DFT results

We ran r2SCAN+rVV10 on the orthorhombic LiSrBi(101) surface in Pnma (Li termination above Bi, from the bulk band edges) and found that its surface ionisation energy is 3.63 eV.